First-principles data

With PBEsol+DMFT at 600 K with a fixed double counting, we obtain for rhombohedral LiNiH₂ in R3̄m (double counting: fixed, kelvin: 600) a relative DMFT spectral weight of the magnetic ions at the poorer gap edge (taken as 0 for no gap or a gap set by a wide band) of 0.0 %. With PBEsol+DMFT at 600 K with a fixed double counting, we obtain for cubic Co₃AuN in Pm3̄m (double counting: fixed, kelvin: 600) a relative DMFT spectral weight of the magnetic ions at the poorer gap edge (taken as 0 for no gap or a gap set by a wide band) of 0.0 % and a mean long-time local moment on cobalt in dynamical mean-field theory of 1.0 Bohr magnetons. With PBEsol+DMFT at 600 K, we obtain for orthorhombic Mn₂SiO₄ in Pnma (double counting: following, kelvin: 600) a relative DMFT spectral weight of the magnetic ions at the poorer gap edge (taken as 0 for no gap or a gap set by a wide band) of 0.0 %. With PBEsol+DMFT at 600 K, we obtain for cubic BaNi₂F₆ in Fm3̄m (double counting: following, kelvin: 600) a relative DMFT spectral weight of the magnetic ions at the poorer gap edge (taken as 0 for no gap or a gap set by a wide band) of 86 %.